First-principles data

Within PET-OMAD-S (machine-learned potential), NaZn₃ (space group Pm3̄m) is found to have a lowest optical phonon at the zone centre (negative if imaginary) of 67.80 cm⁻¹.
HfTa₂O₆F₂ (space group Cm) was studied in DD-r²SCANH with spin-orbit coupling, where its excess of the least direct gap over the band gap by DD-r2SCANH equals 0.67 eV.
Within SevenNet-l3i5+D3(BJ) (machine-learned potential), gadolinium oxybromide (space group P4/nmm) (under biaxial strain of -1% in the (001) plane) is found to have a lowest optical phonon at the zone centre (negative if imaginary) of 72.20 cm⁻¹.
Within GFN1-xTB (tight binding), alpha-tin (space group Fd3̄m) (under biaxial strain of +3% in the (001) plane) is found to have a lowest optical phonon at the zone centre (negative if imaginary) of 202.0 cm⁻¹.
Within DFT (r2SCAN), Ba₄MgAg₂Pb (space group I4/mmm) is found to have a density of 5.52 g/cm³, an energy above competing phases of 117 meV/atom, a cohesive energy of 2.61 eV/atom and a states at Fermi level of 0.75 per eV per atom.
iron(II) titanate (space group P1) was studied in r²SCAN+U, where its largest atomic moment equals 3.43 μB and its lead of parallel spins over the best other order equals -21 meV per magnetic atom. When FeTiO3 (ilmenite, R-3) is measured, the ordered moment is 4 μB (for Fe).
Within r²SCAN+rVV10, Ba₂H₂Te (space group P3̄m1) is found to have a volume of 29.9 Å³/atom.
BaPb₂I₆ (space group P3̄1m) was studied in r²SCAN+rVV10, where its net moment equals 0.00 μB/atom.
Within DFT (r2SCAN), ordered Mg₀.₅Cd₀.₅As₂ (space group F222) is found to have a calculated least direct gap of 1.22 eV.
CaNi₂B₂N (space group I4/mmm) was studied in DFT-PBEsol, where its phonon-limited resistivity at 300 K along the best direction equals 24.01 μΩ cm, its ratio of the highest to the lowest resistivity by direction equals 1.22, its phonon-limited resistivity at 77 K by Ziman's formula equals 2.04 μΩ cm, its rise of the phonon-limited resistivity with temperature at 300 K equals 0.452 % per K, its Drude lifetime of the electrons at 300 K equals 8.4 fs and its plasma energy in PBEsol equals 4.77 eV.
IrTe6Cl3 (space group R-3c) was studied in r²SCAN+D4, where its density-of-states mass of the electrons equals 1.87 mₑ, its electrons' least distance to the next band, among the states near their edge equals 0.00 eV, its electron mass in the lightest direction equals 0.35 mₑ, its electron mass in the heaviest direction equals 1.36 mₑ, its electrons' distance to the next band at their edge equals 0.36 eV and its density-of-states mass of the holes equals 1.24 mₑ.
Cs₃As₂Cl₉ (space group P3̄m1) was studied in r²SCAN+rVV10, where its density equals 3.49 g/cm³, its energy above competing phases equals -53 meV/atom and its cohesive energy equals 3.05 eV/atom.